Crystal, Symmetry, Theory, Result
Au₃N, "Pm3̄m, no. 221", HSE06 hybrid DFT, C44 15.64 GPa; polycrystalline Poisson's ratio ν (Hill average) 0.381; longitudinal sound velocity vl (polycrystalline) 3.367 km s⁻¹; polycrystalline shear wave velocity 1.476 km s⁻¹; Debye temperature from elastic constants 184.1 K
AsBi₃P₂, "Cm, no. 8", vdW-DF3-opt2, average volume per atom 27.8 Å3/atom
Pd₉ZrHf₂, "P4/mmm, no. 123", r2SCAN meta-GGA, elastic stiffness constant C11 281 GPa; elastic stiffness constant C12 150 GPa; elastic stiffness constant C13 149 GPa; elastic stiffness constant C33 281 GPa; elastic stiffness constant C44 101 GPa; elastic stiffness constant C66 102 GPa
Rb₂HAsO₄·2H₂O, "P2₁/c, no. 14", r2SCAN shifted to the HSE06 gap, refractive index along the c axis at 589 nm 1.54; index of refraction for b-polarized light (589 nm) 1.55; refractive index n at 589 nm for polarisation normal to (100) 1.57
SrLaIn6, Pmm2, r2SCAN meta-GGA, ΔEf -0.48 eV/atom
CuIr₂Rh₂, "P3̄m1, no. 164", r2SCAN meta-GGA, electric field gradient (EFG) Vzz at rhodium nuclei -1.91 ×10²¹ V/m²; quadrupole asymmetry parameter for rhodium 0.00; electric field gradient (EFG) Vzz at copper nuclei -1.28 ×10²¹ V/m²; quadrupole asymmetry parameter for copper 0.00; absolute value of eQV_zz/h at the copper nucleus 6.79 MHz; highest nuclear quadrupole resonance frequency of copper 3.40 MHz
NpPbCs₂S₄, "P2/m, no. 10", r2SCAN+rVV10, E_hull 0.0 meV per atom; cohesive energy Ec 4.22 eV/atom; calculated density 5.69 g/cm3; spin-orbit-corrected formation energy per atom -1.451 eV/atom
ZnMg₂K₃F₉, "P3̄m1, no. 164", HSE06 hybrid DFT, calculated bandgap 8.52 eV